DFT results

Q: What does DFT (r2SCAN) give for orthorhombic barium zinc oxysulfide (Cmcm)?
A: The Pugh ratio (K/G) is 1.70, the P-wave velocity VP is 4.73 km/s, the speed of sound (transverse waves) is 2.72 km/s, the mean sound speed is 3.02 km/s, the ΘD is 334 K and the theoretical minimum κL is 0.78 W/m·K.